Ba1 Ga2 Pt2 Y1 (#164) by r2SCAN -> unscreened Drude plasma energy 4.48 eV, lowest of the three principal unscreened plasma energies 2.21 eV, lowest plasmon energy 11.96 eV, LSPR quality factor −ε′/ε″ (λ = 633 nm) 0.55, α<sub>s</sub> (opaque sample) 40 %, fraction of daylight transmitted by a 10-nm-thick film 42 %
L21 CeCu₂In by r2SCAN -> unscreened Drude plasma energy 3.35 eV, lowest plasmon energy 12.71 eV, LSPR quality factor −ε′/ε″ (λ = 633 nm) 0.34, α<sub>s</sub> (opaque sample) 44 %, fraction of daylight transmitted by a 10-nm-thick film 43 %, avg. Im ε<sub>inter</sub> for λ from 800 to 2500 nm 41
Ag5 Al4 (#139) by r2SCAN -> unscreened Drude plasma energy 5.98 eV, lowest of the three principal unscreened plasma energies 5.10 eV, lowest plasmon energy 12.98 eV, LSPR quality factor −ε′/ε″ (λ = 633 nm) 1.0, α<sub>s</sub> (opaque sample) 24 %, fraction of daylight transmitted by a 10-nm-thick film 23 %
P1 Pd1 Pr1 (#194) by r2SCAN -> unscreened Drude plasma energy 2.75 eV, lowest of the three principal unscreened plasma energies 1.62 eV, lowest plasmon energy 15.04 eV, α<sub>s</sub> (opaque sample) 56 %, fraction of daylight transmitted by a 10-nm-thick film 32 %, hyperbolic bandwidth 0.23 eV
Ir (P42/mnm) by r2SCAN -> unscreened Drude plasma energy 6.62 eV, lowest of the three principal unscreened plasma energies 6.15 eV, lowest plasmon energy 8.23 eV, LSPR quality factor −ε′/ε″ (λ = 633 nm) 0.47, α<sub>s</sub> (opaque sample) 25 %, fraction of daylight transmitted by a 10-nm-thick film 9 %
Y3In4 (R-3) by r2SCAN -> unscreened Drude plasma energy 2.72 eV, lowest of the three principal unscreened plasma energies 2.54 eV, lowest plasmon energy 12.43 eV, LSPR quality factor −ε′/ε″ (λ = 633 nm) 0.17, α<sub>s</sub> (opaque sample) 39 %, fraction of daylight transmitted by a 10-nm-thick film 23 %
Ir3 Rh1 Sn4 Sr2 (#115) by r2SCAN -> unscreened Drude plasma energy 3.49 eV, lowest of the three principal unscreened plasma energies 2.01 eV, lowest plasmon energy 12.47 eV, LSPR quality factor −ε′/ε″ (λ = 633 nm) 0.44, α<sub>s</sub> (opaque sample) 39 %, fraction of daylight transmitted by a 10-nm-thick film 33 %
Hf2NbCo2 (Immm) by r2SCAN -> unscreened Drude plasma energy 3.92 eV, lowest of the three principal unscreened plasma energies 3.46 eV, lowest plasmon energy 18.07 eV, LSPR quality factor −ε′/ε″ (λ = 633 nm) 0.12, α<sub>s</sub> (opaque sample) 37 %, fraction of daylight transmitted by a 10-nm-thick film 16 %